Task: estimate the r2SCAN meta-GGA result for Ga5Al3As8 (R3m).
Answer: volume of the unit cell (hexagonal axes) 1094 Å³ and number of atoms in the cell 48

Task: estimate the HSE06 hybrid DFT result for KLaSnSe$_{3}$ (Pnma, #62).
Answer: volume of the unit cell 772.1 Å³ and number of atoms in the cell 24

Task: estimate the r2SCAN meta-GGA result for Mg$_{6}$GaO$_{8}$ (Fm$\bar{3}$m, #225).
Answer: volume of the unit cell (60 atoms) 589.2 Å³ and volume per atom 9.820 Å³

Q: What does r2SCAN+rVV10 give for Tl3WO3F3 (R-3)?
A: The volume of the unit cell (hexagonal axes, 60 atoms) is 1069 Å³.

Task: estimate the r2SCAN meta-GGA result for Y$_{6}$Mg$_{23}$Se (Fm$\bar{3}$m, #225).
Answer: volume of the unit cell 2904 Å³ and number of formula units Z 4

Q: What does GGA-PBEsol give for BeCdSnO$_{4}$ (I$\bar{4}$, #82)?
A: The volume of the unit cell (14 atoms) is 187.0 Å³.

Q: What does GGA-PBEsol give for HfZr$_{2}$Ag (P4/mmm, #123)?
A: The volume of the unit cell (4 atoms) is 82.60 Å³.

Task: estimate the r2SCAN+U result for Cs$_{5}$CaNi$_{4}$F$_{15}$ (P6$_{3}$/mmc, #194).
Answer: volume of the unit cell (50 atoms) 848.0 Å³

Q: What does GGA-PBEsol give for Mo$_{7}$RhNi$_{2}$ (P3m1, #156)?
A: The volume of the unit cell is 143.2 Å³ and the number of formula units Z is 1.

Task: estimate the GGA-PBEsol result for Pb$_{6}$Te$_{2}$SeS$_{3}$ (C2/m, #12).
Answer: volume of the unit cell 686.0 Å³ and number of formula units Z 2

Task: estimate the WC result for L10 NiCu.
Answer: volume of the unit cell (2 atoms) 21.60 Å³ and volume per atom 10.80 Å³

Q: What does MACE-MPA-0+D3(BJ) (machine-learned potential) give for C$_{6}$H$_{12}$N$_{3}$OP (R3m, #160)?
A: The volume of the unit cell (hexagonal axes, 69 atoms) is 630.6 Å³.

Task: estimate the r2SCAN meta-GGA result for SrZnCdF$_{6}$ (P312, #149).
Answer: volume of the unit cell (9 atoms) 138.2 Å³

Task: estimate the r2SCAN meta-GGA result for YRu$_{2}$BP (Cmcm, #63).
Answer: volume of the unit cell 299.6 Å³ and number of formula units Z 4

Q: What does r2SCAN meta-GGA give for Ac$_{3}$Ru$_{2}$O$_{10}$ (C2/m, #12)?
A: The volume of the unit cell is 421.2 Å³ and the number of formula units Z is 2.

Task: estimate the rigid-ion Morse (force field) result for BaCu$_{2}$O$_{2}$ (I4$_{1}$/amd, #141) (remark: doubtful: it relaxed to a cell whose proportions differ from the given one's by over 8%).
Answer: volume of the unit cell (20 atoms) 320.9 Å³